Simulation summary

compound; symmetry; theory; remark; result
SrBiO2Br; P2_1/m; MACE-MPA-0 (machine-learned potential); -; "cell volume 237.4 Å³; number of atoms in the cell 10"
BeOsSi; I4mm; DFT (PBEsol); -; "volume of the unit cell 67.38 Å³; number of atoms in the cell 6"
NbWO5; I4mm; DFT (PBEsol); -; "volume of the conventional unit cell (Z = 2) 256.4 Å³; volume per atom 18.31 Å³"
Ta3Co3Cu4; P3m1; MACE-MPA-0 (machine-learned potential); -; "volume of the unit cell 137.9 Å³; number of atoms in the cell 10; volume per atom 13.79 Å³"
Hf2WMoN4; P4mm; r2SCAN meta-GGA; -; "unit cell volume 86.97 Å³; number of formula units Z 1"
Na2B3N3Se; P321; r²SCAN+rVV10; -; volume of the unit cell (Z = 1) 130.7 Å³
Mg2Au6Zn; P4_2/mnm; r2SCAN meta-GGA; -; "unit-cell volume 304.2 Å³; number of formula units Z 2"
TiMo2CoP4; P-3m1; r2SCAN meta-GGA; -; "conventional cell volume 111.6 Å³; number of atoms in the cell 8"
SrTiO3; P4mm; r²SCAN+SOC; doubtful; "cell volume V 59.88 Å³; number of formula units Z 1"
Sn2SSe3; P-3m1; PBE+D3(BJ); -; "cell volume 283.5 Å³; number of atoms in the cell 12"
HfTaC2; R-3m; DFT (PBE); -; "cell volume V (hexagonal axes, Z = 3) 141.8 Å³; volume per atom 11.82 Å³"
HfTa2Nb4; I4/mmm; r2SCAN meta-GGA; -; unit cell volume (14 atoms) 260.8 Å³
Mg2B2O5; P-1; r2SCAN meta-GGA; -; "conventional cell volume 170.6 Å³; number of atoms in the cell 18"
HgBeTe2; Pna2_1; r²SCAN+rVV10; -; "unit cell volume 443.2 Å³; number of formula units Z 4"
B3AsSb2; P3m1; DFT (PBE); -; "cell volume V 203.0 Å³; number of atoms in the cell 12"
Ba2Cu2BiAs; Pmma; r2SCAN meta-GGA; -; "volume of the unit cell 336.8 Å³; number of atoms in the cell 12; volume per atom 28.07 Å³"
CeIrGa3; Fmm2; rMS-RPBEl; -; "volume of the conventional unit cell 379.2 Å³; number of atoms in the cell 20"
KSbS2; P-3m1; SCAN; -; "unit cell volume 104.5 Å³; number of formula units Z 1"
TaMo4; I4/mmm; r2SCAN meta-GGA; -; "unit cell volume 160.7 Å³; number of formula units Z 2"
Si; C2/m; r2SCAN meta-GGA; -; unit cell volume (16 atoms) 334.5 Å³
HgPbF6; R-3; HSE06 hybrid DFT; -; "unit cell volume (hexagonal axes) 438.5 Å³; number of formula units Z 3"
TaNbSb2; Imm2; DFT (PBEsol); -; "cell volume V (8 atoms) 165.5 Å³; volume per atom 20.69 Å³"
Cr7IrNb8O32; P-1; r²SCAN+U; -; "unit-cell volume 514.6 Å³; number of formula units Z 1; volume per atom 10.72 Å³"
Sn6Ge5Pb; P3m1; DFT (PBEsol); -; unit cell volume (12 atoms) 359.8 Å³